Simulation summary

## ScAu4In in C2/m
r2SCAN results
formation enthalpy: -0.54 eV per atom

## Au-Cu compound AuCu4 in I4/m, #87
PET-OMAD-S (machine-learned potential) results
formation enthalpy: -0.03 eV per atom

## HfSeTe in F-43m, #216
MS-PBEl results
remark: doubtful: it includes the strain energy of another functional's geometry
formation enthalpy: -1.04 eV per atom

## MnAu5 in Cmmm
LAK results
remark: doubtful: it includes the strain energy of another functional's geometry
formation enthalpy: -0.08 eV per atom

## NiSi2S5 in Pmma, #51
r²SCAN+rVV10 results
formation enthalpy: -0.64 eV per atom

## K-Ga compound K2Ga3 in I4/mmm, #139
PET-OMat-S (machine-learned potential) results
formation enthalpy: -0.14 eV per atom

## Hf-Zr-Pt compound HfZr2Pt2 in P4/mbm, #127
r2SCAN results
formation enthalpy: -0.92 eV per atom

## Tl3PO3S in P63
r²SCAN+rVV10 results
formation enthalpy: -1.37 eV per atom

## C2H9B7Sb2 in Pna2_1, #33
r²SCAN+rVV10 results
formation enthalpy: -0.01 eV per atom

## InSiSe3 in R-3, #148
r²SCAN+rVV10 results
formation enthalpy: -0.62 eV per atom

## Mn4Ir2Pd4Si (manganese iridium palladium silicide) in I4mm, #107
r2SCAN results
formation enthalpy: -0.41 eV per atom

## GeNb3S6 in P63/mcm
r2SCAN results
formation enthalpy: -1.12 eV per atom

## LaNiC2 in Amm2
r2SCAN results
formation enthalpy: -0.34 eV per atom

## Sr3CoNbN4 (strontium cobalt niobium nitride) in C2/c, #15
r2SCAN results
formation enthalpy: -0.85 eV per atom

## Ba-La-Mg compound BaLa2Mg in P4mm, #99
r2SCAN results
formation enthalpy: 0.01 eV per atom

## Heusler Ru2TiAl in Fm-3m
r2SCAN results
formation enthalpy: -0.83 eV per atom

## SrCaSbI in R3m, #160
rev-vdW-DF2 results
formation enthalpy: -1.35 eV per atom

## Hf2TaNbC4 in P2/m
r2SCAN results
formation enthalpy: -0.91 eV per atom

## RbTlGeSe3 in C2/m, #12
r²SCAN+rVV10 results
formation enthalpy: -0.74 eV per atom

## antifluorite Be2B in Fm-3m, #225
r2SCAN results
formation enthalpy: 0.05 eV per atom
expt.: formation enthalpy -16.7 kcal/mol (298 K)

## Gd3Ga5O12 garnet
vdW-DF3-opt2 results
formation enthalpy: -2.69 eV per atom

## Ta6IrPd in I4/mmm
r²SCAN+SOC results
formation enthalpy: -0.26 eV per atom

## Al2Pd3Zn in P4/mmm
r²SCAN+SOC results
formation enthalpy: -0.80 eV per atom

## Ba2Ag5BiSe6 (barium silver bismuth selenide) in C2/m, #12
BEEF-vdW results
formation enthalpy: -0.75 eV per atom

## 1T-Ta2CS2
r²SCAN+rVV10 results
formation enthalpy: -1.08 eV per atom

## LaSc2N3 in Immm
r2SCAN results
formation enthalpy: -1.81 eV per atom

## ZnTi3N2 (zinc titanium nitride) in P6_3/mmc, #194
PBEsol results
formation enthalpy: -1.40 eV per atom

## Ba2Ce3Se8 (barium cerium selenide) in C2/m, #12
r²SCAN+rVV10 results
formation enthalpy: -1.95 eV per atom

## CuInTe2 (copper indium telluride) in R3m, #160
PET-MAD-S 1.6 (machine-learned potential) results
formation enthalpy: -0.33 eV per atom
expt.: CuInTe2 (I-42d): formation enthalpy -107.1 kJ/mol

## RbLaPbF6 in P3
SevenNet-0 (machine-learned potential) results
formation enthalpy: -3.24 eV per atom

## AgIn6Se7 in R-3
PBEsol results
formation enthalpy: -0.43 eV per atom

## SrSe3 (strontium selenide) in Pc, #7
r²SCAN+rVV10 results
formation enthalpy: -1.15 eV per atom